[RPBE] Au3Cu5(0 1 0) slab (space group Cmmm, #65): surface energy = 0.98 J/m²
[r2SCAN meta-GGA] V2NaRb3O7 (space group C2/m, #12): shear modulus = 20.2 GPa, Young's modulus = 51.0 GPa, Poisson ratio = 0.26, density = 3.60 g/cm³, hydrostatic bulk modulus = 33.8 GPa, universal anisotropy index = 0.74
[r2SCAN with HSE06 band edges] orthorhombic calcium metagermanate perovskite, Ca vacancy defect (Vac_Ca): zero phonon line (electron capture at charge -1) = 2.56 eV, relaxation energy (electron capture at charge -1) = 1.08 eV, mean phonon energy (electron capture at charge -1) = 60 meV, lower bound on the Huang Rhys factor (electron capture at charge -1) = 18.0, classical barrier to nonradiative capture (electron capture at charge -1) = 0.51 eV, emission peak if radiative (electron capture at charge -1) = 1.48 eV
[HSE12s] SnRuVTi(1 1 0) slab (space group F-43m, #216), d_slab = 11.1 Å: work function = 4.29 eV
[DD-RSH-CAM] MnMg2Br6 (space group P-31m, #162): largest spin moment on one atom = 4.747 μB
[MACE-MPA-0 (machine-learned potential)] Ca2O2Cl3 (space group C2/m, #12) (remark: doubtful: it relaxed to a cell whose proportions differ from the given one's by over 8%): volume = 22.5 Å³ per atom
[r2SCAN+rVV10 shifted to the HSE06 gap] AuCs5P2 (space group P6_3/mmc, #194): refractive index at long wavelengths = 2.55, electronic permittivity = 6.52, refractive index at 589 nm = 3.05, birefringence at long wavelengths = 0.446, birefringence at 589 nm = 0.993, onset of direct absorption at 1 per μm = 1.39 eV
[r2SCAN+rVV10] Bi3RhRb (space group I4mm, #107): magnetic moment = 0.00 μB per atom
[r2SCAN+rVV10] HgPb6Cl12 (space group R-3, #148): calculated least direct gap with spin-orbit coupling = 1.98 eV
[r2SCAN+rVV10] tetragonal NbAs(001)/B2 TmTl(100) interface: shortest distance across = 2.92 Å
[r2SCAN meta-GGA] Pd3NiO8 (space group R-3m, #166): shear modulus = 53 GPa, Young's modulus = 135 GPa
[r2SCAN meta-GGA] Y2Cu2Sb (space group P4/mbm): field gradient Vzz (Y) = -8.78 ×10²¹ V/m², field gradient's asymmetry (Y) = 0.20, field gradient Vzz (Cu) = 2.38 ×10²¹ V/m², field gradient's asymmetry (Cu) = 0.63, quadrupole coupling size (Cu) = 12.6 MHz, highest NQR line (Cu) = 6.73 MHz
[HSE06+SOC] SnLaSbO6 (space group P312, #149), holes: Seebeck coefficient at 600 K (doping 1e+18 per cm³) = 833 μV/K, Seebeck coefficient at 600 K (doping 1e+19 per cm³) = 634 μV/K, Seebeck coefficient at 600 K (doping 1e+20 per cm³) = 436 μV/K, Seebeck coefficient at 600 K (doping 1e+21 per cm³) = 238 μV/K
[GGA-PBEsol] ScNiF6 (space group R-3) (remark: doubtful): volume = 12.7 Å³ per atom
[r2SCAN+U] ZnCr2O4 (space group Fd-3m): magnetic moment = 0.00 μB per atom
[r2SCAN meta-GGA] Mg3CaCs4F12 (space group R-3m, #166), temp. 600 K: cubic forces at classical thermal displacements percent of harmonic = 30, four phonon percent of heat carrying phonons scattering = 17, tunnelling percent of conductivity = 39
[GGA-PBEsol] InBi2AsTa4O16 (space group P1): mean electronic relative permittivity = 5.937, long-wavelength refractive index (mean over directions) = 2.437
[r2SCAN meta-GGA] Mo4WTa (space group Cmmm, #65): elastic constant (C11) = 427 GPa, elastic constant (C12) = 167 GPa, elastic constant (C13) = 221 GPa, elastic constant (C22) = 480 GPa, elastic constant (C23) = 166 GPa, elastic constant (C33) = 428 GPa
[GGA-PBEsol] WFeMo8 (space group P-1, #2) (remark: not the ground state): calculated band gap = 0.00 eV
[r2SCAN+U] MnCrTi3(PO4)6 (space group P1): mean Bader charge (Mn) = 1.64 e, mean Bader charge (Cr) = 2.20 e, mean Bader charge (Ti) = 2.52 e, mean Bader charge (P) = 3.91 e, mean Bader charge (O) = -1.45 e
[r2SCAN+rVV10 shifted to the HSE06 gap] Sn2MgNa2Se6 (space group C2/m, #12): calculated onset above band gap = 0.44 eV, onset of direct absorption at 10 per μm = 2.66 eV, direct absorption at 589 nm = 2.1 per μm, efficiency of an ideal solar cell 0.5 μm thick by direct absorption = 16.6 %
[r2SCAN meta-GGA] CaIrSi2 (space group Cmcm): plasma frequency = 5.28 eV, rms Fermi velocity = 7.05 ×10⁵ m/s, resistivity times mean free path = 13.0 ×10⁻¹⁶ Ω m², lowest plasma frequency = 3.78 eV, highest plasma frequency = 6.46 eV, resistivity times mean free path along best axis = 8.59 ×10⁻¹⁶ Ω m²
[r2SCAN+rVV10 with HSE06 band edges] SnAg2Se2S (space group Cmc2_1, #36), S-on-Se antisite (S_Se), at the defect's most favorable μ limit: formation energy with Fermi level at valence band top (charge 0) = 0.07 eV, formation energy with Fermi level at valence band top (charge -1) = 1.49 eV
[r2SCAN+U+rVV10] CrAgCs2Cl6 (space group P-3m1, #164): hole mass (in the ab plane) = 12 m_e, hole mass (along c) = 20 m_e
[r2SCAN meta-GGA] Ga3CuP2Se2 (space group P-4m2, #115) (remark: signs depend on the cell's orientation): Pockels coefficient (r51) = -2.48 pm/V, Pockels coefficient (r13) = -2.43 pm/V
[r2SCAN meta-GGA] ScBa2HO3 (space group I4mm, #107), temp. 600 K: lattice thermal conductivity (a) = 3.1 W/(m K), lattice thermal conductivity (b) = 3.1 W/(m K), lattice thermal conductivity (c) = 1.7 W/(m K)
[r2SCAN meta-GGA] NbAcCa2O6 (space group Pc, #7): mean Bader charge (Ca) = 1.59 e, mean Bader charge (Ac) = 2.27 e, mean Bader charge (Nb) = 2.85 e, mean Bader charge (O) = -1.38 e
[r2SCAN with HSE06 band edges] chalcopyrite silver selenogallate, Se vacancy defect (Vac_Se): zero phonon line (hole capture at charge -1) = 0.98 eV, relaxation energy (hole capture at charge -1) = 0.08 eV, emission peak if radiative (hole capture at charge -1) = 0.90 eV, emission width at 300 K (hole capture at charge -1) = 0.15 eV
[r2SCAN+SOC] Al2AuBa2 (space group R-3m, #166): formation energy = -0.45 eV per atom
[PET-OMAD-S (machine-learned potential)] ordered Cs0.5Rb0.5VN2 (space group F-43m, #216), -2% uniaxial deformation along [110]: energy relative to the unstrained cell = 2.336 meV/atom, uniaxial stress, positive in tension = -2.116 GPa
[r2SCAN meta-GGA] CoNiCa2N2 (space group Pmmm, #47): elastic constant (C44) = 44.9 GPa, elastic constant (C55) = 42.6 GPa, elastic constant (C66) = 35.7 GPa
[r2SCAN meta-GGA] AgCuPO4 (space group P21/c): shear modulus = 29.4 GPa, Young's modulus = 79.1 GPa, Poisson ratio = 0.34, density = 5.40 g/cm³, hydrostatic bulk modulus = 61.7 GPa, universal anisotropy index = 2.3